| Formula | Symmetry | Case | Theory | Maximum distance from V to its first-shell neighbors [Å] | Strain averaged over the two transverse directions [%] |
|---|---|---|---|---|---|
| Tl3VO4 | Imm2 | under uniaxial strain of -0.75% in the [100] direction | DFT-r2SCAN | 1.729 | 0.283 |